| formula | symmetry | system | theory | remark | result |
|---|---|---|---|---|---|
| triclinic PbBiO(PO4) | No. 2 | - | r2SCAN shifted to the HSE06 gap + SOC | - | long-wavelength refractive index 2.04; ε_inf 4.16; 589 nm refractive index 2.10; birefringence Δn at long wavelengths 0.060; Δn at 589 nm 0.070; Vd 24 |
| monoclinic CaPtInSn | No. 12 | - | r2SCAN | - | unscreened intraband plasma energy 4.37 eV; minimum unscreened plasma energy over polarizations 3.88 eV; lowest-energy plasmon 12.52 eV; percentage of solar radiation absorbed by an opaque slab 43 %; visible light transmittance of a 10 nm film 26 %; spectral width of the indefinite-permittivity range 0.00 eV |
| monoclinic Y3Cu4Ga2 | No. 12 | - | r2SCAN | metallic, and in good metals electrons carry most of the heat | Pugh's ductility index (B/G) 2.34; longitudinal sound velocity 4.54 km s⁻¹; transverse elastic wave velocity vt 2.37 km s⁻¹; average elastic wave velocity vm 2.65 km s⁻¹; Debye temperature 297 K; glass limit of κ_lat 0.73 W/m·K |
| triclinic K2Co(SeO4)2·2H2O | No. 2 | - | r2SCAN+U and HSE06 | - | highest polar LO phonon frequency 3589 cm-1 |
| triclinic ZnIn2Te3S | No. 1 | - | r2SCAN+rVV10 and r2SCAN | - | longitudinal piezoelectric e constant maximised over direction 0.24 C m⁻²; longitudinal d_max 5.9 pC/N; maximum shear piezoelectric response d_shear 10.4 pC/N; magnitude of the hydrostatic piezoelectric coefficient dh 0.2 pC/N; maximum longitudinal g coefficient 57.2 mV m/N; largest electromechanical coupling k_t² 0.8 % |
| rhombohedral CrTi2NbN4 | No. 160 | neutral N vacancy (V_N) (next to 6 Ti), 32 atoms/cell | r2SCAN+rVV10 | - | density of electronic states g(E) within roughly 0.4 eV on either side of the Fermi level 0.373 states/eV per atom; degree of spin polarisation around EF 5.94 %; highest spin magnetic moment among all atomic sites 2.479 μ_B |
| monoclinic Bi2TeO6 | No. 14 | Sn dopant on a Bi site (Sn_Bi) | r2SCAN with HSE06 band edges | - | spectral width of the emission at T = 300 K (e⁻ capture, initial q = 0) 0.65 eV |
| CaPtAl3 | Pnma | - | r2SCAN | - | unscreened intraband plasma energy 3.71 eV; minimum unscreened plasma energy over polarizations 2.78 eV; lowest-energy plasmon 14.87 eV; plasmonic quality factor −ε1/ε2 at 633 nm 0.14; percentage of solar radiation absorbed by an opaque slab 40 %; visible light transmittance of a 10 nm film 27 % |
| tetragonal ErCu2Ge2 | No. 139 | - | r2SCAN | - | pressure coefficient of the highest-frequency mode 4.4 cm-1/GPa; γi of the highest-frequency mode 1.83; γ_min for phonon modes with ω ≥ 50 cm-1 1.83; incompressibility 114 GPa |
| rhombohedral MgPSe3 (0001) deposited on cubic GaN (111)A | - | - | r2SCAN+rVV10 | - | interfacial work of separation 1.18 J/m2; shortest interatomic distance across the interface 1.67 angstrom; interface dipole Δ 0.47 eV |
| NdEr3S6 | P21/m | Zr on Er's site, site 2e at 0.68 0.25 0.0 | r2SCAN with HSE06 band edges | further charges may be stable; 4f levels left out | charge-state transition level (+/0) referenced to the VBM 1.76 eV; charge-state transition level (+/0) under the CBM 0.04 eV |
| Mg2AgInSe4 | I-42m | -1.5% biaxial strain in the (100) plane | HSE06 | - | frequency of the lowest Γ-point optical mode (negative values denote imaginary frequencies) 47.87 cm-1 |